DFT results

Compound; Space group; Method; Result
Fe2PtCo2Ni2; C2/m; PBEsol; volume of the conventional unit cell (Z = 2) 160.0 Å³
Ag2Al2SeS3; C2; r2SCAN; "unit cell volume 352.3 Å³; number of formula units Z 2"
SrCaMg4O6; C2/m; r2SCAN; "unit cell volume 283.1 Å³; number of atoms in the cell 24"
In6P5As; P-4m2; PBEsol; "unit-cell volume 309.5 Å³; number of formula units Z 1"
EuPt2; Fd-3m; PBEsol; "unit cell volume 449.5 Å³; number of formula units Z 8; volume per atom 18.73 Å³"
K2BaMgP2O8; P-3m1; PET-OMat-S+D3(BJ) (machine-learned potential); "volume of the unit cell 186.6 Å³; number of formula units Z 1"
Pb3SnSe3Te; R3m; GFN1-xTB (tight binding); "unit cell volume (hexagonal axes) 622.2 Å³; number of formula units Z 3"
Zr2Hf4TaMoGe4; I4mm; r2SCAN; "volume of the conventional unit cell (Z = 2) 448.5 Å³; volume per atom 18.69 Å³"
SrZnSb; P6_3/mmc; PBEsol; "volume of the unit cell 160.0 Å³; number of atoms in the cell 6; volume per atom 26.66 Å³"
Al5AsTe2Se2; Immm; optB88-vdW; "cell volume (20 atoms) 448.3 Å³; volume per atom 22.42 Å³"
PtSn; Pm-3m; MACE-MPA-0 (machine-learned potential); unit cell volume (2 atoms) 38.78 Å³
Ti2Hg2N; P-3m1; r2SCAN; unit cell volume (5 atoms) 78.15 Å³
Sr2CaZnSn2; Pmc2_1; HSE06; cell volume V (Z = 2) 370.9 Å³
GaGeO3; R-3; r2SCAN; "volume of the conventional unit cell (hexagonal axes, 30 atoms) 291.3 Å³; volume per atom 9.710 Å³"
TaTe4S2; P1; r2SCAN+rVV10; volume of the unit cell (42 atoms) 1259 Å³
InGa5B2As8; R3m; PBEsol; unit cell volume (hexagonal axes, 48 atoms) 1010 Å³
VSO4·H2O; C2/c; r2SCAN; unit cell volume (36 atoms) 366.5 Å³
KTlPb2Te4; I-42m; r2SCAN; volume of the unit cell (Z = 2) 548.2 Å³
LiO; P-62m; PET-OMat-S (machine-learned potential); volume of the unit cell (12 atoms) 101.0 Å³
LaSn; Pnma; r2SCAN; unit-cell volume (8 atoms) 257.7 Å³
Ga5As3Te3; Pmm2; rev-vdW-DF2; "unit-cell volume 295.9 Å³; number of atoms in the cell 11; volume per atom 26.90 Å³"
Pb3(B3O7)(NO3); Pnma; r2SCAN+rVV10; "cell volume 898.3 Å³; number of formula units Z 4; volume per atom 13.21 Å³"
Ti3Pt; P6_3/mmc; HSE12s; "conventional cell volume 128.8 Å³; number of atoms in the cell 8"
NaLaZr2N4; R-3m; HSE06; "unit cell volume (hexagonal axes) 337.9 Å³; number of atoms in the cell 24"